DFT results

According to DFT-r2SCAN, Y2TiMnSi2 (space group #115) has a logarithmic derivative of the magnetic moment with respect to volume of 0.82 and a bulk modulus of 87.3 GPa.